DFT results

At the r2SCAN level, SrLuYO₄ (P6̄, hexagonal) shows a volume of the conventional unit cell of 302.8 Å³ and a number of formula units Z of 3.
At the PET-OMAD-S (machine-learned potential) level, rock-salt PbTe (Fm-3m) shows a cell volume of 267.1 Å³ and a number of atoms in the cell of 8.
At the SevenNet-0 (machine-learned potential) level, BaSr₃O₈ (Pmm2, orthorhombic) shows a unit cell volume of 228.8 Å³ and a number of atoms in the cell of 12.
According to EAM (force field), Ta16AgAu (C2/m) has a volume of the conventional unit cell of 653.5 Å³, a number of atoms in the cell of 36 and a volume per atom of 18.15 Å³.
According to r2SCAN, BaSrHfNbO6 (F-43m) has a unit cell volume of 554.8 Å³ and a number of atoms in the cell of 40.
At the r2SCAN level, RbN₃ (P4/mmm, tetragonal) shows a cell volume of 77.92 Å³, a number of atoms in the cell of 4 and a volume per atom of 19.48 Å³.
At the r2SCAN level, InAu2AsSe4 (P1) shows a unit cell volume (8 atoms) of 230.0 Å³.
At the HSE06 level, GeSSe (Cc) shows a volume of the conventional unit cell (Z = 4) of 320.7 Å³.
According to revTPSS, SrO (P-3m1) has a volume of the conventional unit cell of 380.2 Å³ and a number of atoms in the cell of 22.
At the r2SCAN level, G-phase Ta₆Ni₁₆Ge₇ shows a unit cell volume (116 atoms) of 1453 Å³.
At the r2SCAN level, NaSrErF₆ (P3, trigonal) shows a unit cell volume of 114.9 Å³ and a number of atoms in the cell of 9.
According to r2SCAN, Cs₃Cl₂Br (P3̄m1, trigonal) has a unit cell volume of 269.3 Å³, a number of atoms in the cell of 6 and a volume per atom of 44.88 Å³.
At the r2SCAN+rVV10 level, Rh2GeS5 (P2/m) shows a unit cell volume (Z = 2) of 292.8 Å³.
At the r2SCAN level, SrCaGaSbO₆ (I4̄, tetragonal) shows a unit cell volume of 236.9 Å³ and a number of formula units Z of 2.
At the LDA level, Cd₂Zn₂TeSe₃ (R3m, rhombohedral) shows a cell volume V (hexagonal axes) of 633.6 Å³, a number of formula units Z of 3 and a volume per atom of 26.40 Å³.
According to r2SCAN, Ti₂PtAg (P4/mmm, tetragonal) has a unit cell volume (4 atoms) of 63.64 Å³ and a volume per atom of 15.91 Å³.
At the PBEsol level, In₂Al₄AsPSb₄ (Cm, monoclinic) shows a volume of the unit cell of 679.9 Å³ and a number of atoms in the cell of 24.
According to PBEsol, WMoN2 (Cc) has a conventional cell volume of 316.6 Å³, a number of formula units Z of 8 and a volume per atom of 9.894 Å³.
At the PBE level, Hf2Ni3Si4 (Cmce) shows a cell volume (36 atoms) of 488.6 Å³ and a volume per atom of 13.57 Å³.
At the PBEsol level, Sc₃GaO₆ (R3, rhombohedral) shows a volume of the conventional unit cell (hexagonal axes, Z = 3) of 330.9 Å³.
According to PBEsol, Hf₃NbC₂Si₂ (P3m1, trigonal) has a volume of the unit cell of 118.2 Å³ and a number of formula units Z of 1.
At the PET-OMat-S+D3(BJ) (machine-learned potential) level, Ba2Cu4Sn2SeS5Te2 (P1) shows a unit cell volume of 402.4 Å³, a number of formula units Z of 1 and a volume per atom of 25.15 Å³.
According to PBEsol, hcp Cd has a unit-cell volume of 41.92 Å³, a number of atoms in the cell of 2 and a volume per atom of 20.96 Å³.
At the LDA level, TiMoS₄ (P2/m, monoclinic) shows a volume of the unit cell of 104.1 Å³ and a number of formula units Z of 1.